Formula, Symmetry, Theory, Mixing enthalpy with respect to P21/m RbKAgP and P21/m RbKAgAs [meV atom⁻¹]
Rb2K2Ag2AsP, Pm, DFT-LDA, 0.611